[r2SCAN] BaCdTe2 in Pnma: cell volume V (Z = 4) = 605.4 Å³
[PBEsol+D3] indium monotelluride-II: cell volume V = 228.0 Å³, number of formula units Z = 4
[MACE-MPA-0 (machine-learned potential)] Sn4BiAs2 in C2/m: cell volume V (14 atoms) = 385.9 Å³, volume per atom = 27.56 Å³
[r2SCAN+U] CrWO3 in R-3: cell volume V (hexagonal axes, 30 atoms) = 322.8 Å³
[r2SCAN+rVV10] PuSeI in #59: cell volume V (Z = 2) = 222.5 Å³, volume per atom = 37.09 Å³
[r2SCAN+rVV10] Ni2V4O9 in Cc: cell volume V (60 atoms) = 577.8 Å³
[PET-OMat-S (machine-learned potential)] CaAgGaAl2 in I4mm: cell volume V (Z = 2) = 203.7 Å³
[r2SCAN+rVV10] KGaPu2Cl8 in P2/m: cell volume V = 322.3 Å³, number of atoms in the cell = 12
[MS0] IrScMgSi in #216: cell volume V (Z = 4) = 246.0 Å³, volume per atom = 15.37 Å³
[CHGNet 0.3.0+D3(BJ) (machine-learned potential)] MoZnSr2O6 in #225: cell volume V (Z = 4) = 508.8 Å³
[rVV10] CoI2 in C2/m: cell volume V = 340.9 Å³, number of formula units Z = 4
[r2SCAN+D3] CuSO4·5H2O in P-1: cell volume V (Z = 2) = 349.0 Å³
[r2SCAN+rVV10] WONH in P3m1: cell volume V = 37.88 Å³, number of formula units Z = 1
[r2SCAN+U+rVV10] CoTeO3 in R-3: cell volume V (hexagonal axes, 30 atoms) = 437.7 Å³
[PET-OMat-S (machine-learned potential)] Pd3Sb in #221: cell volume V (Z = 1) = 66.65 Å³
[SevenNet-l3i5 (machine-learned potential)] Lu4Ba3O9 in #155: cell volume V (hexagonal axes, Z = 3) = 787.5 Å³